Calculated properties

Compound  Space group  System  Theory  Remark  Substitution energy [eV]
cubic double perovskite TaAlSr$_{2}$O$_{6}$  -  Ag$_{Al}$ defect, 1-in-4 replacement  LDA  doubtful: it includes the strain energy of another functional's geometry  10.32
Cd$_{2}$GeAs$_{4}$  Pnma, no. 62  Pb$_{Ge}$ defect, 1-in-4 replacement  HSE06  doubtful: it includes the strain energy of another functional's geometry  0.71
L12 Cu$_{3}$Au  Pm$\bar{3}$m, no. 221  Pd$_{Au}$ defect, 1-in-8 replacement  r2SCAN  doubtful  -0.39
AlWNb$_{6}$  Pm$\bar{3}$, no. 200  Cd$_{Al}$ defect, 1-in-4 replacement  PBEsol  -  1.37